VFeRh4Zn2 in P4/mmm | DFT-r2SCAN | electrons per atom (filled shells, Zn 3d): 10 | band centre from the Fermi level (filled shells, Zn 3d): -7.40 eV
Ti<sub>3</sub>Rh<sub>2</sub>Pt<sub>2</sub> in No. 12, Fe dopant on a Pt site, site fraction 1/8 | DFT-PBEsol | density of states within about 0.4 eV of the Fermi level: 0.795 states/eV per atom
amorphous Ge<sub>21</sub>Sb<sub>36</sub>Se<sub>43</sub> | r2SCAN with HSE06's shift (remark: a learned potential made the glass; this method failed a lab check: Tauc gap, between like materials) | calculated Tauc gap: 0.587 eV
TaGa<sub>3</sub> in No. 139 | DFT-r2SCAN | electron phonon coupling lambda: 0.16 | three lowest branches share of lambda: 31 % | superconducting temperature: 0.00 K | superconducting temperature anisotropic: 0.00 K | Sommerfeld coefficient with phonon enhancement: 1.8 mJ/(K² mol of formula units) | states of both spins at Fermi level: 0.16 per eV per atom